## Zr4AuGe (P4/mcc)
r2SCAN meta-GGA results
principal component of the electric field gradient at the zirconium site: 6.00 ×10²¹ V/m²
asymmetry parameter of the electric field gradient at Zr: 0.17
Zr quadrupolar coupling magnitude: 25.5 MHz
highest ν_NQR(Zr): 7.62 MHz
principal component of the electric field gradient at the germanium site: 13.7 ×10²¹ V/m²
asymmetry parameter of the electric field gradient at Ge: 0.00

## lanthanum gold nitride (La4Au2N) (I4/mmm)
r2SCAN meta-GGA results
imaginary dielectric function ε_2 (interband only) at 0.5 eV: 42
imaginary dielectric function ε_2 (interband only) at 0.75 eV: 23
imaginary dielectric function ε_2 (interband only) at 1 eV: 25
imaginary dielectric function ε_2 (interband only) at 1.25 eV: 18
imaginary dielectric function ε_2 (interband only) at 1.5 eV: 14
imaginary dielectric function ε_2 (interband only) at 2 eV: 17

## Ti2Au3 intermetallic (C2/m)
r2SCAN meta-GGA results
heat of formation: -0.40 eV per atom

## sodium iron oxide (Na7Fe3O8) (P-1)
r2SCAN+SOC results
MCA constant: 0.051 MJ/m³
magnetic anisotropy energy (MAE): 0.026 meV per magnetic atom

## calcium tin oxide (Ca2Sn3O8) (C2/m)
r2SCAN meta-GGA results
average Bader charge of Ca: 1.64 e
average Bader charge of Sn: 2.52 e
average Bader charge of O: -1.35 e

## bismuth vanadium oxide (BiVO3) (P21/c)
r2SCAN+U results
atomic volume: 12.0 Å^3/atom

## Ir2Si contact to Si(001), with segregated Sn
r2SCAN meta-GGA results
interface energy E_int: 0.04 J/m²

## AsTe2 (P21)
r2SCAN+rVV10 results
E(VB) − E(VB−1): 0.02 eV

## thallium bismuth protactinium sulfide (Tl3Bi3PaS8) (R-3m)
HSE06 hybrid DFT results
calculated direct gap E_g^dir: 0.93 eV

## CaPt2Zn5 intermetallic (Immm)
r2SCAN meta-GGA results
volume-specific absorption cross-section σ_abs/V of a small sphere in H₂O (400–700 nm): 21 μm²/μm³
volume-specific absorption cross-section σ_abs/V of a small sphere in H₂O (700–1350 nm): 3.6 μm²/μm³

## YSc3Pd4 intermetallic (P4/mmm)
r2SCAN meta-GGA results
calculated electronic band gap: 0.00 eV

## melt-quenched amorphous silicon-tellurium (47 at.% Si and 53 at.% Te)
r2SCAN+rVV10 results
remark: a learned potential made the glass; this method failed its lab check; its conductivities tend to be low
k_AF (T = 300 K): 0.144 W/m-K
D_th at 300 K: 0.125 mm²/s